First-principles data

We ran PBEsol on HSE06 bands with spin–orbit coupling on Al2Se3 (space group P3m1) and found that its electron mobility at 300 K (mean over directions) is 124.2 cm²/(V s), its electron mobility at 300 K (in the basal plane) is 139.5 cm²/(V s) and its electron mobility at 300 K (along c) is 93.51 cm²/(V s).

We ran PBEsol on HSE06 bands with spin–orbit coupling on TiSi3C4 (space group P3m1) (+1.6% uniaxial strain along [1-100]) (remark: doubtful) and found that its electron mobility at 300 K (mean over directions) is 135.8 cm²/(V s), its electron mobility at 300 K (along the stress) is 201.7 cm²/(V s) and its electron mobility at 300 K (across the stress, on average) is 102.9 cm²/(V s).

When Be2SSe (space group P-4m2) (-1.6% uniaxial strain along [110]) is calculated with PBEsol on HSE06 bands with spin–orbit coupling, the electron mobility at 300 K (mean over directions) is 662.6 cm²/(V s), the electron mobility at 300 K (along the stress) is 497.2 cm²/(V s), the electron mobility at 300 K (across the stress, on average) is 745.3 cm²/(V s), the hole mobility at 300 K (mean over directions) is 307.2 cm²/(V s), the hole mobility at 300 K (along the stress) is 344.8 cm²/(V s) and the hole mobility at 300 K (across the stress, on average) is 288.4 cm²/(V s).

We ran PBEsol on HSE06 bands with spin–orbit coupling on ordered SrSe0.5Te0.5 (space group P4/mmm) and found that its electron mobility at 300 K (mean over directions) is 50.69 cm²/(V s), its electron mobility at 300 K (in the basal plane) is 58.47 cm²/(V s) and its electron mobility at 300 K (along c) is 35.13 cm²/(V s).